Sc4O3N (No. 221); r2SCAN; Fermi-level DOS projected onto Sc 3d orbitals (per eV per Sc atom): 0.58; Fermi-level DOS projected onto O 2p orbitals (per eV per O atom): 0.056; Fermi-level DOS projected onto N 2p orbitals (per eV per N atom): 0.065
Al2GaZn (No. 194); r2SCAN; Fermi-level DOS projected onto Zn 3d orbitals (per eV per Zn atom): 0.012; Fermi-level DOS projected onto Ga 4s orbitals (per eV per Ga atom): 0.15; Fermi-level DOS projected onto Ga 4p orbitals (per eV per Ga atom): 0.22; Fermi-level DOS projected onto Al 3p orbitals (per eV per Al atom): 0.23